Computed values

platinum ditelluride (P-3m1) by vdW-DF-cx → unit cell volume (Z = 1) 73.41 Å³, volume per atom 24.47 Å³
SnBr3 (C2/m) by r²SCAN+D3(BJ) → unit cell volume 636.9 Å³, number of formula units Z 4
Ca2NiN2 (I4/mmm) by HSE06 → unit cell volume 154.4 Å³, number of atoms in the cell 10
ZrAgIn2 (P4/mmm) by MACE-MPA-0 (machine-learned potential) → unit cell volume 85.13 Å³, number of formula units Z 1
EuRh2In (Cmcm) by PBE → unit cell volume (Z = 4) 328.5 Å³, volume per atom 20.53 Å³
Sr2ZrRuO6 (I4/m) by PBEsol → unit cell volume 255.8 Å³, number of atoms in the cell 20
CaY2As2 (P4/mbm) by r²SCAN+D3(BJ) → unit cell volume 240.5 Å³, number of formula units Z 2
EuMg2Sb2 (P-3m1) by LAK → unit cell volume 152.8 Å³, number of formula units Z 1
RbScO2 (P6_3/mmc) by r2SCAN → unit cell volume (8 atoms) 117.0 Å³
MgNiF6 (R-3) by r2SCAN → unit cell volume (hexagonal axes) 263.3 Å³, number of atoms in the cell 24
K2CaCdSb2 (P-4m2) by LDA → unit cell volume (Z = 1) 192.5 Å³, volume per atom 32.08 Å³
Na3Mn2Sb3O12 (P1) by r²SCAN+U → unit cell volume 241.8 Å³, number of formula units Z 1, volume per atom 12.09 Å³
hexagonal trirubidium antimonide (P6_3/mmc) by r2SCAN → unit cell volume (Z = 2) 394.6 Å³
MnFe3Ni3Co (Pmm2) by MACE-MPA-0 (machine-learned potential) → unit cell volume 185.1 Å³, number of atoms in the cell 16
ordered Hf0.75Ti0.25Si2 (C222) by PBE → unit cell volume 378.0 Å³, number of atoms in the cell 24
Li2FeBO4 (I2_12_12_1) by r²SCAN+U → unit cell volume (32 atoms) 295.4 Å³
LiCuMnS2 (Fdd2) by r2SCAN → unit cell volume (Z = 8) 707.6 Å³
C7H11NO4S (P-1) by r²SCAN+rVV10 → unit cell volume 422.9 Å³, number of formula units Z 2
Mg2Ru2Sn (P4/mbm) by r2SCAN → unit cell volume (Z = 2) 182.7 Å³, volume per atom 18.27 Å³
tin hexaselenohypodiphosphate (P2_1/c) by r²SCAN0 → unit cell volume 541.8 Å³, number of atoms in the cell 20, volume per atom 27.09 Å³
Al3GaPAs3 (Cm) by PBEsol → unit cell volume 355.5 Å³, number of formula units Z 2
titanium(IV) oxide (P4_2/nmc) by PBEsol → unit cell volume 58.05 Å³, number of formula units Z 2, volume per atom 9.675 Å³
niobium(IV) oxide (I4_1/amd) by SevenNet-0 (machine-learned potential) → unit cell volume 156.4 Å³, number of formula units Z 4
Ca2AsCl (P3m1) by PBEsol → unit cell volume 116.4 Å³, number of atoms in the cell 4
Co2Ru4Ge2Si (Amm2) by r2SCAN → unit cell volume 237.8 Å³, number of atoms in the cell 18
Al2Co (P-3m1) by RPBE → unit cell volume (3 atoms) 39.65 Å³, volume per atom 13.22 Å³
TiIr7 (Fm-3m) by HSEsol → unit cell volume 443.1 Å³, number of atoms in the cell 32, volume per atom 13.85 Å³
Li2LaInO4 (I-42m) by r2SCAN → unit cell volume 200.5 Å³, number of atoms in the cell 16, volume per atom 12.53 Å³
HgIn2Te2Se2 (P1) by r²SCAN+rVV10 → unit cell volume (Z = 1) 223.2 Å³
dialuminum tritelluride (Cc) by r2SCAN → unit cell volume 650.6 Å³, number of formula units Z 4
ScPt2Al (P6_3/mmc) by r2SCAN → unit cell volume (Z = 2) 135.8 Å³
MAX-phase Ti2AlN by r2SCAN → unit cell volume (8 atoms) 104.5 Å³, volume per atom 13.06 Å³